First-principles data

r2SCAN predicts that NiPd<sub>3</sub>Cu<sub>4</sub> in Immm, orthorhombic has a closest Ni–Cu contact distance of 2.43 Å, a d<sub>NN</sub>(Cu–Cu) of 2.49 Å, a closest Ni–Pd contact distance of 2.54 Å and a closest Pd–Cu contact distance of 2.57 Å.
r²SCAN+rVV10 predicts that Li2TlBr3 in P-4m2 has a closest Li–Br contact distance of 2.50 Å and a closest Tl–Br contact distance of 3.43 Å.
r2SCAN gives Ag<sub>4</sub>AuZn in Amm2, orthorhombic a closest Ag–Zn contact distance of 2.81 Å, a d<sub>NN</sub>(Ag–Ag) of 2.83 Å and a d<sub>NN</sub>(Au–Au) of 2.89 Å.
r2SCAN predicts that Cu<sub>2</sub>AuSi in Pmm2, orthorhombic has a d<sub>NN</sub>(Cu–Cu) of 2.48 Å, a closest Cu–Si contact distance of 2.48 Å and a closest Au–Si contact distance of 2.62 Å.
r²SCAN+rVV10 predicts that Ba<sub>3</sub>Ag<sub>3</sub>InTe<sub>6</sub> in Cmc2<sub>1</sub>, orthorhombic has a closest In–Te contact distance of 2.78 Å, a closest Ag–Te contact distance of 2.80 Å, a d<sub>NN</sub>(Ag–Ag) of 2.88 Å and a closest Ba–Te contact distance of 3.46 Å.
r2SCAN predicts that Ni<sub>3</sub>V<sub>2</sub>Se<sub>8</sub> in Pbam, orthorhombic has a closest Ni–Se contact distance of 2.30 Å and a closest V–Se contact distance of 2.42 Å.
r2SCAN predicts that Ba<sub>3</sub>Ga<sub>3</sub>Si<sub>2</sub> in Cmcm, orthorhombic has a d<sub>NN</sub>(Ga–Ga) of 2.44 Å, a closest Ga–Si contact distance of 2.51 Å, a closest Ba–Ga contact distance of 3.36 Å and a closest Ba–Si contact distance of 3.37 Å.
r²SCAN+U gives calcium manganese pyrophosphate in P21/c a closest P–O contact distance of 1.51 Å, a closest Mn–O contact distance of 2.08 Å and a closest Ca–O contact distance of 2.37 Å.
r²SCAN+U predicts that NaCo2As3O10 in P-1 has a closest As–O contact distance of 1.65 Å, a closest Co–O contact distance of 2.04 Å and a closest Na–O contact distance of 2.34 Å.
r2SCAN predicts that Ba<sub>2</sub>Sr<sub>3</sub>Au<sub>2</sub> in C2/m, monoclinic has a closest Sr–Au contact distance of 3.19 Å and a closest Ba–Au contact distance of 3.33 Å.
r2SCAN gives BaAl<sub>2</sub>Ti<sub>2</sub>O<sub>8</sub> in P-3, trigonal a closest Al–O contact distance of 1.73 Å, a closest Ti–O contact distance of 1.76 Å and a closest Ba–O contact distance of 2.78 Å.
r2SCAN gives Ca<sub>3</sub>P<sub>2</sub>S<sub>8</sub> in P-3m1, trigonal a closest P–S contact distance of 1.99 Å and a closest Ca–S contact distance of 2.72 Å.
r²SCAN+rVV10 gives CsPbInSe<sub>3</sub> in Cmcm, orthorhombic a closest In–Se contact distance of 2.55 Å, a closest Pb–Se contact distance of 3.07 Å and a closest Cs–Se contact distance of 3.63 Å.
r2SCAN gives CaC2-type barium peroxide a d<sub>NN</sub>(O–O) of 1.48 Å and a closest Ba–O contact distance of 2.69 Å.
r²SCAN+rVV10 gives C<sub>4</sub>H<sub>10</sub>NO<sub>5</sub>P in P-1, triclinic a closest H–N contact distance of 1.03 Å, a closest C–H contact distance of 1.08 Å, a closest C–O contact distance of 1.21 Å and a closest P–O contact distance of 1.47 Å.
r²SCAN+rVV10 gives ScInS3 in Cmc21 a closest In–S contact distance of 2.40 Å and a closest Sc–S contact distance of 2.54 Å.
r2SCAN gives AgAu9In2 in P4/mmm a closest Ag–Au contact distance of 2.92 Å, a d<sub>NN</sub>(Au–Au) of 2.92 Å and a closest Au–In contact distance of 2.93 Å.
r2SCAN gives Sc<sub>6</sub>Ir<sub>5</sub>In in Immm, orthorhombic a closest Sc–Ir contact distance of 2.77 Å and a closest Sc–In contact distance of 2.88 Å.
r²SCAN+rVV10 gives PdAu<sub>2</sub>Te<sub>4</sub> in Imma, orthorhombic a closest Pd–Te contact distance of 2.68 Å and a closest Au–Te contact distance of 2.70 Å.
r²SCAN+rVV10 predicts that Ca<sub>4</sub>Pd<sub>3</sub>Bi<sub>8</sub> in P-4m2, tetragonal has a closest Pd–Bi contact distance of 2.71 Å, a closest Ca–Pd contact distance of 3.14 Å and a d<sub>NN</sub>(Bi–Bi) of 3.27 Å.
r²SCAN+rVV10 gives NaTl<sub>2</sub>NpCl<sub>6</sub> in C2/m, monoclinic a closest Na–Cl contact distance of 2.72 Å, a closest Np–Cl contact distance of 2.72 Å and a closest Tl–Cl contact distance of 3.20 Å.
r2SCAN gives Ca2Pd3CuSb4 in P-4m2 a closest Pd–Sb contact distance of 2.60 Å, a closest Cu–Sb contact distance of 2.67 Å and a closest Ca–Sb contact distance of 3.38 Å.
r2SCAN gives K2BaPb3O8 in R3m a closest Pb–O contact distance of 2.16 Å, a closest Ba–O contact distance of 2.48 Å and a closest K–O contact distance of 2.51 Å.
r²SCAN+rVV10 gives SrGa2Te4 in Cccm a closest Ga–Te contact distance of 2.62 Å and a closest Sr–Te contact distance of 3.45 Å.
r2SCAN gives Ta<sub>4</sub>CoP in I422, tetragonal a closest Co–P contact distance of 2.47 Å and a closest Ta–Co contact distance of 2.60 Å.
r2SCAN predicts that YNiPt in P-62m, hexagonal has a closest Ni–Pt contact distance of 2.57 Å and a closest Y–Ni contact distance of 2.71 Å.
r2SCAN gives AgIrO<sub>3</sub> in P-1, triclinic a closest Ir–O contact distance of 1.94 Å and a closest Ag–O contact distance of 2.21 Å.
r2SCAN gives Ca<sub>3</sub>SnSi<sub>2</sub>O<sub>9</sub> in P2<sub>1</sub>/c, monoclinic a closest Si–O contact distance of 1.60 Å, a closest Sn–O contact distance of 2.01 Å and a closest Ca–O contact distance of 2.32 Å.
r2SCAN predicts that Na<sub>6</sub>ZnO<sub>4</sub> in P6<sub>3</sub>mc, hexagonal has a closest Zn–O contact distance of 1.97 Å and a closest Na–O contact distance of 2.31 Å.
r²SCAN+rVV10 predicts that Au<sub>3</sub>Sn<sub>2</sub>Bi<sub>2</sub> in C2/m, monoclinic has a closest Au–Sn contact distance of 2.79 Å and a closest Au–Bi contact distance of 2.84 Å.
r2SCAN gives Cr<sub>3</sub>CoNi<sub>12</sub> in P4/mmm, tetragonal a closest Co–Ni contact distance of 2.46 Å, a d<sub>NN</sub>(Ni–Ni) of 2.46 Å and a closest Cr–Ni contact distance of 2.48 Å.
r2SCAN predicts that Sc<sub>3</sub>MnAl<sub>3</sub>Sn<sub>2</sub> in P-62m, hexagonal has a closest Mn–Al contact distance of 2.61 Å, a closest Al–Sn contact distance of 2.79 Å and a closest Sc–Mn contact distance of 2.80 Å.